{"compound": "SrHfO3", "space_group": "Pnma", "method": "r2SCAN meta-GGA", "Frohlich binding (hole) [meV]": 589, "Frohlich binding (electron) [meV]": 181}
{"compound": "Ca2SnO4 (dicalcium stannate)", "space_group": "Pbam, orthorhombic", "method": "r2SCAN meta-GGA", "Frohlich binding (hole) [meV]": 338, "Frohlich binding (electron) [meV]": 113}
{"compound": "O12 W1 Y6", "space_group": "R-3, rhombohedral", "method": "r2SCAN meta-GGA", "Frohlich binding (hole) [meV]": 364, "Frohlich binding (electron) [meV]": 576}
{"compound": "enargite-type copper(I) tetrathiophosphate", "method": "r2SCAN meta-GGA", "Frohlich binding (hole) [meV]": 11, "Frohlich binding (electron) [meV]": 10}